DFT results

tetragonal Hf3GeO8 (I-42m) (in the Hf3SiO8 lattice) was studied in HISS+SOC, where its calculated band gap E_g equals 7.4 eV.
Within HSE06 with spin-orbit coupling where it matters, over all directions, SiP (P-62c) (carriers: electrons) is found to have a m_e* of 0.41 m₀.
tetragonal Pb2Si (I-4m2) was studied in HSE06, where its K_0 equals 40 GPa.
Within r2SCAN, the (310) surface of TaNi4P2 (P42/mnm) (no spin) is found to have a workfunction of 4.9 eV.
Within HSE06 + spin-orbit coupling, electrons in MgZnTe2 (P3m1) is found to have a thermopower S with 1e+18 carriers/cm³ at 300 K of -253 μV/K, a thermopower S with 1e+19 carriers/cm³ at 300 K of -94 μV/K and a thermopower S with 1e+20 carriers/cm³ at 300 K of -26 μV/K.
the Pmmn RuB2(100)/P4_2/nmc ZrO2(100) interface was studied in r2SCAN+rVV10 with HSE06 band edges (remark: this method failed a lab check: a barrier's change between two metals on one substrate), where its E_c − E_F at the interface equals 1.27 eV and its E_F − E_v at the interface equals 4.43 eV.
hexagonal NbLiO2 (P6_3/mmc) (ε_[11-20] = -1%, uniaxial) was studied in PBEsol (remark: without LO-TO splitting), where its top zone-centre optical mode equals 709 cm^-1.
orthorhombic Au2Mg3Y (Pmc2_1) was studied in r2SCAN, where its electronic DOS at the Fermi energy equals 0.46 per eV per atom.